{"compound": "monoclinic Zr₄Co₃Ge", "space_group": "Pm", "method": "r²SCAN", "unit-cell volume [Å³]": 137.1, "number of atoms in the cell": 8, "volume per atom [Å³]": 17.14}